First-principles data

Crystal; Symmetry; Functional; Result
Ba2LaCu3O7; Pmmm; r²SCAN; cell volume V (13 atoms) 179.1 Å³
SrAl4S7; C2/c; PBEsol; cell volume V (Z = 4) 1147 Å³
PbSnSe2; Pmm2; PET-MAD-S 1.6 (machine-learned potential); "cell volume V 115.6 Å³; number of formula units Z 1; volume per atom 28.91 Å³"
CaSO4; P6_222; r²SCAN; "cell volume V 265.5 Å³; number of atoms in the cell 18; volume per atom 14.75 Å³"
SrP3; C2/m; r²SCAN; "cell volume V 361.9 Å³; number of formula units Z 4"
Hf8Co2MgAg; I4/mmm; PET-OMat-S (machine-learned potential); cell volume V (24 atoms) 470.5 Å³
MgV2O5; Pmmn; r²SCAN+U; "cell volume V 185.3 Å³; number of atoms in the cell 16"
TaVPt6; Cmmm; TM; cell volume V (Z = 2) 239.7 Å³
KNa2P; Pmmn; PBEsol; "cell volume V (8 atoms) 220.4 Å³; volume per atom 27.55 Å³"
maricite NaMnPO4; Pnma; r²SCAN+U; "cell volume V 319.8 Å³; number of formula units Z 4; volume per atom 11.42 Å³"
Ba2Ni5Si4; C2/m; r²SCAN; "cell volume V 402.2 Å³; number of formula units Z 2"
Sr3Ca7Zn4; C2/m; r²SCAN; "cell volume V 992.6 Å³; number of formula units Z 2"